First-principles data

* C2H5CdN3O5S in P-1: r²SCAN+rVV10 and r²SCAN hole polaron coupling constant (Froehlich alpha) 13.2, mean LO phonon frequency ω_LO 37 meV
* boron oxyfluoride in Cm: r²SCAN+rVV10 and r²SCAN hole polaron coupling constant (Froehlich alpha) 2.74, mean LO phonon frequency ω_LO 141 meV
* zinc tellurite in Pbca: DFT-r2SCAN hole polaron coupling constant (Froehlich alpha) 4.66, binding energy of the hole polaron 224 meV, mean LO phonon frequency ω_LO 45 meV
* CaMg2Se3 in Immm: DFT-r2SCAN hole polaron coupling constant (Froehlich alpha) 1.99, binding energy of the hole polaron 68 meV, hole-polaron mass m_pol 0.89 m₀, mean LO phonon frequency ω_LO 33 meV
* VCu3Te2Se2 in Cmm2: DFT-r2SCAN hole polaron coupling constant (Froehlich alpha) 0.126, binding energy of the hole polaron 2.3 meV, hole-polaron mass m_pol 0.46 m₀, mean LO phonon frequency ω_LO 18 meV
* K3ReO2C4N4 in P-1: DFT-r2SCAN hole polaron coupling constant (Froehlich alpha) 19.3, mean LO phonon frequency ω_LO 28 meV
* GaPSe2S2 in P222: r²SCAN+rVV10 and r²SCAN hole polaron coupling constant (Froehlich alpha) 1.01, binding energy of the hole polaron 40 meV, hole-polaron mass m_pol 1.4 m₀, mean LO phonon frequency ω_LO 39 meV
* La2ScInO6 in P21/c: DFT-r2SCAN hole polaron coupling constant (Froehlich alpha) 3.04, binding energy of the hole polaron 203 meV, hole-polaron mass m_pol 2.3 m₀, mean LO phonon frequency ω_LO 64 meV
* zinc azide in P2_1/c: r²SCAN+rVV10 and r²SCAN hole polaron coupling constant (Froehlich alpha) 7.79, mean LO phonon frequency ω_LO 33 meV
* La2Bi4O9 in C2: DFT-r2SCAN hole polaron coupling constant (Froehlich alpha) 5.33, binding energy of the hole polaron 279 meV, mean LO phonon frequency ω_LO 49 meV
* digallium tritelluride in Imm2: r²SCAN+rVV10 and r²SCAN hole polaron coupling constant (Froehlich alpha) 0.497, binding energy of the hole polaron 11 meV, hole-polaron mass m_pol 0.69 m₀, mean LO phonon frequency ω_LO 22 meV
* triclinic samarium borate: DFT-r2SCAN hole polaron coupling constant (Froehlich alpha) 5.59, mean LO phonon frequency ω_LO 59 meV
* Ga4InAgTe8 in C2: r²SCAN+rVV10 and r²SCAN hole polaron coupling constant (Froehlich alpha) 0.397, binding energy of the hole polaron 8.0 meV, mean LO phonon frequency ω_LO 20 meV
* Ba5OSe4 in I4: r²SCAN+rVV10 and r²SCAN hole polaron coupling constant (Froehlich alpha) 4.76, binding energy of the hole polaron 104 meV, mean LO phonon frequency ω_LO 20 meV